formula & space group & theory & result & observed \\
\hline
TlAcI & P3̄m1 & r2SCAN+rVV10 & energy above hull 0.0 meV/atom; cohesive energy 3.66 eV/atom; density 7.82 g/cm³; formation energy with spin-orbit coupling -1.136 eV/atom & - \\
Al3O3N & Pnma & r2SCAN meta-GGA & energy above hull 54 meV/atom; cohesive energy 6.22 eV/atom; density 3.74 g/cm³ & Al3O3N (cubic, Fd-3m): density 3.78 g/cm³ (calculated from lattice parameter) \\
PbSiSe₃ & C2/m & r2SCAN+rVV10 & energy above hull 28 meV/atom; cohesive energy 3.76 eV/atom; density 5.68 g/cm³; formation energy with spin-orbit coupling -0.512 eV/atom & - \\
CmTiO₃ & Pnma & r2SCAN+U & energy above hull 0.0 meV/atom; density 9.37 g/cm³; net moment 6 μB per formula unit; formation energy with spin-orbit coupling -3.443 eV/atom & - \\
V₃SiS₆ & P6₃/mcm & r2SCAN meta-GGA & energy above hull 228 meV/atom; cohesive energy 4.55 eV/atom; density 3.78 g/cm³ & - \\
K₂PuF₇ & C2/c & r2SCAN meta-GGA & energy above hull 0.0 meV/atom; cohesive energy 4.46 eV/atom; density 5.08 g/cm³; formation energy with spin-orbit coupling -3.379 eV/atom & - \\
Ba2SnBi2 & Cmc21 & r2SCAN+rVV10 & energy above hull 36 meV/atom; cohesive energy 3.48 eV/atom; density 6.80 g/cm³; formation energy with spin-orbit coupling -0.874 eV/atom & - \\
CaV₄O₁₀ & Pmm2 & r2SCAN+U & energy above hull 39 meV/atom; density 3.45 g/cm³ & - \\